DFT results

Crystal	Symmetry	Theory	Result
orthorhombic SrBiCuS<sub>2</sub>Se	Cmcm	GGA-PBEsol	conventional cell volume 558.3 Å³; number of atoms in the cell 24; volume per atom 23.26 Å³
monoclinic Nb<sub>2</sub>WSe<sub>2</sub>S<sub>4</sub>	Cm	r2SCAN+rVV10	conventional cell volume 358.6 Å³; number of atoms in the cell 18
rhombohedral silver metavanadate	R3c	r2SCAN+U	conventional cell volume (hexagonal axes) 335.4 Å³; number of formula units Z 6; volume per atom 11.18 Å³
In3GaSe2S2	R3m	rev-vdW-DF2	conventional cell volume (hexagonal axes) 645.2 Å³; number of formula units Z 3
tetragonal intermetallic AlCu<sub>2</sub>	I4/mmm	LDA	conventional cell volume 71.27 Å³; number of formula units Z 2
FeCoMn	P3m1	PET-OMat-S (machine-learned potential)	conventional cell volume 30.93 Å³; number of atoms in the cell 3
hexagonal niobium ruthenium boride (NbRuB)	P-62m	LDA	conventional cell volume 106.9 Å³; number of formula units Z 3
orthorhombic nickel molybdenum oxide (Ni<sub>2</sub>MoO<sub>6</sub>)	C222	r2SCAN+U	conventional cell volume (Z = 4) 505.4 Å³
15R-silicon carbide	-	r²SCAN	conventional cell volume (hexagonal axes, Z = 15) 309.7 Å³
cubic intermetallic V<sub>6</sub>AuGa	Pm-3	r²SCAN	conventional cell volume (8 atoms) 113.7 Å³
Ta2NiAl3	P63/mmc	SOGGA	conventional cell volume (Z = 2) 172.8 Å³
monoclinic intermetallic Cs<sub>3</sub>SrTlPb<sub>3</sub>	C2/m	r²SCAN	conventional cell volume (32 atoms) 1540 Å³
tetragonal intermetallic ZnCd<sub>3</sub>Zr<sub>4</sub>Bi<sub>4</sub>	I4mm	r2SCAN+SOC	conventional cell volume (24 atoms) 592.9 Å³
mullite-type Bi<sub>2</sub>Ga<sub>4</sub>O<sub>9</sub>	-	GGA-PBEsol	conventional cell volume 390.6 Å³; number of formula units Z 2
Y5IrGe2	Pnma	r²SCAN	conventional cell volume 799.4 Å³; number of formula units Z 4
tetragonal Ca<sub>2</sub>ZnGe<sub>2</sub>O<sub>7</sub>	P-42<sub>1</sub>m	r²SCAN	conventional cell volume 328.4 Å³; number of atoms in the cell 24
Mn13Ge2	C2/m	r²SCAN	conventional cell volume (Z = 2) 426.9 Å³
rhombohedral lithium titanium chloride (Li<sub>2</sub>TiCl<sub>6</sub>)	R-3	HSE06+D3	conventional cell volume (hexagonal axes, Z = 3) 586.1 Å³
tetragonal samarium bismuth oxide (Sm<sub>2</sub>BiO<sub>2</sub>)	I4/mmm	r²SCAN	conventional cell volume (Z = 2) 214.9 Å³
Sc2Ti2S7	C2/m	LDA+U	conventional cell volume (22 atoms) 500.8 Å³; volume per atom 22.77 Å³
triclinic Cd<sub>2</sub>Pb<sub>4</sub>Se<sub>3</sub>S<sub>3</sub>	P1	PET-OMAD-S (machine-learned potential)	conventional cell volume 302.0 Å³; number of atoms in the cell 12; volume per atom 25.17 Å³
rhombohedral Al<sub>5</sub>NPAs<sub>3</sub>	R3m	HSE	conventional cell volume (hexagonal axes, 30 atoms) 590.2 Å³; volume per atom 19.67 Å³
monoclinic Ba<sub>2</sub>Sr<sub>4</sub>N<sub>3</sub>H<sub>3</sub>	C2/m	r2SCAN+rVV10	conventional cell volume 487.0 Å³; number of atoms in the cell 24
cubic barium ruthenium hydride (BaRu<sub>2</sub>H<sub>6</sub>)	Fd-3m	r²SCAN	conventional cell volume 689.8 Å³; number of formula units Z 8